Calculated properties

Ga₄Mn₃ (R3̄m)
functional: DFT-r2SCAN
remark: another spin order may be lower
total magnetic moment: 8.0 μB per formula unit

Al₂B₂O₁₁P₂ (C2)
functional: DFT-r2SCAN
total magnetic moment: 0.00 μB per formula unit

BiF₇Ra₂ (Cm)
functional: DFT-r2SCAN
total magnetic moment: 0.00 μB per formula unit

AgCs₃ (P2₁/m)
functional: DFT-r2SCAN
total magnetic moment: 0.00 μB per formula unit

Cd₂GeSe₃Te (P1)
functional: r2SCAN+rVV10
total magnetic moment: 0.00 μB per formula unit

Cl₂PtSnTe₂ (R3̄m)
functional: r2SCAN+rVV10
total magnetic moment: 0.00 μB per formula unit

Ba₃Ho₄O₉ (R32)
functional: r2SCAN+rVV10
remark: 4f moments left out
total magnetic moment: 0.00 μB per formula unit

In₂SiTe₅ (P3̄m1)
functional: r2SCAN+rVV10
total magnetic moment: 0.00 μB per formula unit

Ca₂Ni₉Sr (R3̄m)
functional: SOGGA11
total magnetic moment: 2.10 μB per formula unit

NaPt4Cd8 (I4/mmm)
functional: DFT-r2SCAN
total magnetic moment: 0.00 μB per formula unit

Mg₂NZr₂ (P3̄m1)
functional: vdW-DF-cx
total magnetic moment: 0.00 μB per formula unit

AgPaTe3 (Cm)
functional: r2SCAN+rVV10
remark: the magnetic order is undecided
total magnetic moment: 0.00 μB per formula unit